First-principles data

BiCaO2Cl (P2_1/m, no. 11) / DFT (r2SCAN) / Bi 6s orbital occupancy per atom: 1.7 / DOS-weighted average of E − E_VBM over occupied Bi 6s states: -7.98 eV / Bi 6p orbital occupancy per atom: 1.5 / DOS-weighted average of E − E_VBM over occupied Bi 6p states: -2.88 eV / O 2p orbital occupancy per atom: 5.1 / DOS-weighted average of E − E_VBM over occupied O 2p states: -1.81 eV
Ba3MgO4 (R-3c) / DFT (LDA) / electron band mass: 0.51 m0
TaO2 (I4_1/a, no. 88), 300 K / DFT (r2SCAN) / lattice thermal conductivity (k_L): 5.9 W m-1 K-1 / isotopically pure lattice thermal conductivity: 5.9 W m-1 K-1 / lattice thermal conductivity κ_L for 100 nm grains: 4.5 W m-1 K-1 / phonon thermal diffusivity D_ph: 2.2 mm²/s / volumetric specific heat at constant volume: 2.73 MJ/(m³ K) / anharmonic phonon linewidth as a percentage of phonon frequency (weighted by heat capacity): 2.4
SrPb3Ti4O12 (Amm2), neutral Pb vacancy (site 1 of 3), 40-atom cell / r2SCAN+rVV10 / computed largest eigenvalue gap in the neighborhood of the Fermi level: 1.169 eV / computed ε(lowest unoccupied) − ε(highest occupied): 0.716 eV
ferroelectric LiTaO3 (R3c) / DFT (r2SCAN) (remark: without LO-TO splitting) / highest-frequency Γ mode without LO–TO splitting: 917 cm-1
SnCoNa2O4 (P2/m, no. 10) / SOGGA / computed electronic band gap: 0.00 eV
ZnBiO2Cl (P2_1/m, no. 11) / r2SCAN+rVV10 / distance between the nearest zinc and oxygen atoms: 1.97 Å / distance between the nearest bismuth and oxygen atoms: 2.12 Å / distance between the nearest zinc and chlorine atoms: 2.30 Å
Re2TlO2F6 (C2/m, no. 12) / DFT (r2SCAN) / ΔE_f: -2.11 eV/atom
LiK2CsGe4 (Pnma, no. 62) / DFT (r2SCAN) / magnetic moment: 0.00 μB/atom
Ba4GeS5 (I4, no. 79) / DFT (PBEsol) / softest optical mode frequency at q = 0 (negative if unstable): -64.07 cm-1 / average high-frequency dielectric constant: 5.842 / long-wavelength refractive index n_∞ averaged over polarisation directions: 2.417 / birefringence (n_e − n_o): -0.136
RbTl2Zn2F7 (I4/mmm) / hybrid DFT (HSE06) / computed minimum direct band gap: 5.17 eV / computed electronic band gap E_g with SOC included: 4.95 eV / computed smallest direct gap including spin–orbit coupling (SOC): 4.95 eV
BiNiO3 (P-1) / r2SCAN+U / m_e* at 21° from a: 1.2 m0 / electron effective mass in a direction tilted 10 degrees from the perpendicular to the ab plane: 1.6 m0 / effective mass of electrons (22° from the normal to the a–c plane): 2.8 m0